{"compound": "Zr2InC MAX phase", "space_group": "#194", "system": "p-type transport", "method": "r²SCAN + SOC", "remark": "The undoped crystal's own electrons and holes change the coefficient by 10 μV/K or more up to 10²¹ per cm³ at 300 K, up to 10²¹ at 600 K and up to 10²¹ at 900 K, and the second set's often at heavier doping and lower temperature too. Those values hang on the overlap, and on giving electrons and holes the same relaxation time. r2SCAN can close a real gap. HSE06 gives these bands no gap", "maximum PF/τ at 600 K [×10¹⁰ W/(m K² s)]": 3.2, "maximum PF/τ at 900 K [×10¹⁰ W/(m K² s)]": 6.6}
{"compound": "Mg2Sc2Cu", "space_group": "I4/mmm", "method": "SCAN+rVV10", "calculated band gap [eV]": 0.00}
{"compound": "monoclinic ordered Na0.5Li0.5Te0.5S1.5", "space_group": "#14", "system": "(100) face", "method": "r2SCAN meta-GGA", "specific surface energy [J m-2]": 0.14}
{"compound": "tetragonal Li2GaH5", "space_group": "#141", "method": "r²SCAN + SOC", "valence-band spin splitting [meV]": 0.00, "coefficient α of the SOC-induced valence-band spin splitting [eV Å]": 0.00, "spin splitting Δ_CB [meV]": 0.00, "spin-splitting coefficient α for conduction electrons [eV Å]": 0.00}
{"compound": "BiAlBr6", "space_group": "P-1", "method": "r²SCAN+rVV10", "Al–Br nearest-neighbor distance [Å]": 2.29, "Bi–Br nearest-neighbor distance [Å]": 2.60}
{"compound": "TiCrIr2B2", "space_group": "P-62m", "method": "r2SCAN meta-GGA", "J_s [T]": 0.12, "Fermi-level spin polarization [%]": -21, "experiment": "TiCrIr2B2 (phase not stated): saturation moment per atom = 0.0083 μB (2 K, at 5 T)"}
{"compound": "rhombohedral GaAl3BAs5", "space_group": "#160", "method": "GGA-PBEsol", "formation enthalpy [eV per atom]": -0.20}
{"compound": "monoclinic GeSbSe", "space_group": "#12", "system": "2D slab, 2 layers", "method": "rev-vdW-DF2", "cleaving energy [J m-2]": 0.41}
{"compound": "tetragonal CsCuBr3 (cesium tribromocuprate(II))", "space_group": "#139", "method": "HSE06 hybrid DFT", "formation enthalpy [eV per atom]": -1.08}
{"compound": "hexagonal TiRhPd", "space_group": "#194", "method": "r2SCAN meta-GGA", "resistivity–mean free path product along the worst axis [×10⁻¹⁶ Ω m²]": 12.1}
{"compound": "Cr2MoVN4", "space_group": "P3m1", "system": "+0.8% biaxial strain in the (0001) plane", "method": "r²SCAN+rVV10", "DOS near E_F (about ±0.2 eV) [states/eV per atom]": 0.517, "strain energy [meV atom⁻¹]": 2.467, "direction-averaged in-plane stress σ_ip (positive for tension) [GPa]": 5.682}
{"compound": "orthorhombic Rb2CuTaS4", "space_group": "#70", "method": "QSGW", "calculated band gap [eV]": 4.49}
{"compound": "tetragonal Zr2NbIn", "space_group": "#123", "method": "r2SCAN meta-GGA", "plasma frequency [eV]": 3.66, "Fermi velocity v_F (rms) [×10⁵ m/s]": 3.86, "product of resistivity and mean free path [×10⁻¹⁶ Ω m²]": 15.0, "smallest intraband plasma frequency [eV]": 3.39, "maximum plasma frequency [eV]": 4.15, "electrical resistivity times electron mean free path (ρ·λ) for transport along the best axis [×10⁻¹⁶ Ω m²]": 11.8}
{"compound": "monoclinic CaAg2RuF8", "space_group": "#10", "method": "r2SCAN meta-GGA", "K_0 [GPa]": 32}
{"compound": "tetragonal Zn4BeS5", "space_group": "#119", "system": "H_i center, in the growth that favours it most", "method": "r²SCAN with HSE06 band edges", "E_form at the VBM (q = +1) [eV]": 0.49, "E_form at the VBM (q = 0) [eV]": 3.06, "E_form at the VBM (q = -1) [eV]": 4.82}
{"compound": "orthorhombic MnFe5Co2", "space_group": "#35", "system": "(010) face, 7.9 Å film", "method": "MEAM (force field)", "specific surface energy [J m-2]": 2.18}
{"compound": "kermesite (Sb2OS2)", "space_group": "P-1", "system": "Sb vacancy, site 2i at 0.33 0.85 0.59, in the growth that favours it most", "method": "r²SCAN+rVV10 with HSE06 band edges", "remark": "further charges may be stable", "E_form at the VBM (q = +1) [eV]": 0.56, "E_form at the VBM (q = 0) [eV]": 2.18, "E_form at the VBM (q = -1) [eV]": 2.80, "E_form at the VBM (q = -3) [eV]": 4.87}
{"compound": "Al3C2N", "space_group": "P63/mmc", "method": "r2SCAN meta-GGA", "calculated band gap [eV]": 1.28}
{"compound": "orthorhombic Ag2SnTe2S", "space_group": "#36", "method": "r²SCAN+rVV10", "C11 [GPa]": 57.8, "C12 [GPa]": 40.9, "C13 [GPa]": 35.4, "C22 [GPa]": 63.4, "C23 [GPa]": 33.3, "C33 [GPa]": 77.5}
{"compound": "alpha-strontium monouranate", "method": "r²SCAN shifted to the HSE06 gap", "refractive index at 589 nm (E ⊥ c)": 2.41, "refractive index at 589 nm for light polarized along c": 2.27}
{"compound": "tetragonal Sr8Sb4OF2", "space_group": "#139", "method": "HSE06 hybrid DFT", "calculated smallest direct band-gap energy E_g,dir [eV]": 1.55}
{"compound": "monoclinic Cd2HfO4", "space_group": "#12", "system": "+1.5% biaxial strain in the (001) plane", "method": "HSE06 hybrid DFT", "distance from oxygen to the furthest atom in its first coordination sphere [Å]": 2.251, "relative change in the (001) interplanar spacing [%]": -0.129}
{"compound": "NBrO3", "space_group": "P212121", "method": "rev-vdW-DF2", "total magnetic moment per atom [μ_B/atom]": 0.00}
{"compound": "tetragonal GaPSe4", "space_group": "#112", "method": "PET-OMat-S+D3(BJ) (machine-learned potential)", "remark": "doubtful: it relaxed to a cell whose proportions differ from the given one's by over 8%", "lowest zone-center optical phonon frequency (negative if imaginary) [1/cm]": 55.50}